DFT results

LaCo2CmO6 in Pmc21; r²SCAN+U; distance to the convex hull: 19 meV per atom; ρ_calc: 9.02 g/cc; M_tot: 0.00 μB per formula unit; ΔHf (incl. SOC): -2.469 eV/atom
Ba3SrS4 in Cmmm; r²SCAN+rVV10; distance to the convex hull: 15 meV per atom; cohesive energy Ec: 5.06 eV/atom; ρ_calc: 4.16 g/cc
monoclinic K3Ca2PaTe6 in C2/m, monoclinic; r²SCAN+rVV10; distance to the convex hull: 0.0 meV per atom; cohesive energy Ec: 3.91 eV/atom; ρ_calc: 4.61 g/cc; ΔHf (incl. SOC): -1.495 eV/atom
cubic K4BaU3O12 in Im-3m, cubic; DFT (r2SCAN); distance to the convex hull: 35 meV per atom; cohesive energy Ec: 5.79 eV/atom; ρ_calc: 5.80 g/cc; ΔHf (incl. SOC): -3.028 eV/atom
monoclinic SrCuP2O7 in P2_1/c, monoclinic; DFT (r2SCAN); distance to the convex hull: 0.0 meV per atom; cohesive energy Ec: 5.38 eV/atom; ρ_calc: 3.95 g/cc
LaY3Ti4O12 in Pm; r²SCAN+U; distance to the convex hull: 10 meV per atom; ρ_calc: 5.51 g/cc
monoclinic Tl2VBr4Cl2 in C2/m, monoclinic; r²SCAN+U+rVV10; distance to the convex hull: 39 meV per atom; ρ_calc: 5.67 g/cc; ΔHf (incl. SOC): -0.978 eV/atom
monoclinic MnSn5Cl12 in C2/m, monoclinic; r²SCAN+U+rVV10; distance to the convex hull: 88 meV per atom; ρ_calc: 3.51 g/cc; ΔHf (incl. SOC): -1.128 eV/atom